Calculated properties

According to DFT (PBE), Cr4FeCoB4 [P4/m] (remark: another spin order may be lower) has a magnetic moment of 2.33 μB per formula unit. At the PBE+U level, CuCrV2O6 [C2] (remark: another spin order may be lower) shows a net moment of 5.0 μB/formula unit. According to DFT (PBE), double perovskite Ca2FeMoO6 has a total magnetic moment of 4.0 μB/formula unit. According to DFT (PBEsol), Hf2TiPt2AuZn3 [Cmcm] has a magnetic moment of 0.00 μB/formula unit. According to DFT (PBE), YMoB3 [Cmcm] has a magnetic moment of 0.00 μB/formula unit. At the HSE12s level, SrFeN [P4/nmm] (remark: another spin order may be lower) shows a magnetic moment per formula unit of 3.61 μB. According to DFT-LDA, MgVN2 [R-3m] has a total spin moment of 0.29 μB/formula unit. At the r2SCAN+rVV10 level, Mg2(BO3)(OH) [Ama2] shows a net magnetic moment of 0.00 μB per formula unit.